Calculated properties

NiS2O6F2 (P-3), at 300 K by r²SCAN+U+rVV10 -> volumetric specific heat at constant volume 2.14 MJ/(m³ K)